Simulation summary

Crystal, Symmetry, Functional, Result
HgTa₂O₆, "P3̄1m, trigonal", HSE06 hybrid DFT, volume of the unit cell 118.9 Å³; number of atoms in the cell 9
SrScO2, P21/m, r2SCAN meta-GGA, volume of the conventional unit cell (80 atoms) 1340 Å³
HgSO₄, "Pmn2₁, orthorhombic", r2SCAN+D4, cell volume (Z = 2) 152.2 Å³
TiSSe, "P3m1, trigonal", DFT-LDA, cell volume V 169.0 Å³; number of atoms in the cell 9
H₄Hg₂P₂BrCl, "Pmm2, orthorhombic", MACE-MPA-0+D3(BJ) (machine-learned potential), volume of the conventional unit cell 203.5 Å³; number of atoms in the cell 10
RhAuSn₂, "P3̄m1, trigonal", PET-OMAD-S (machine-learned potential), conventional cell volume (Z = 1) 81.14 Å³
Al₂SeO₆, "P4₂/mnm, tetragonal", r2SCAN meta-GGA, unit cell volume 159.8 Å³; number of atoms in the cell 18
Pt₅AlSn, "P4/mmm, tetragonal", optB88-vdW, unit cell volume 122.3 Å³; number of atoms in the cell 7; volume per atom 17.48 Å³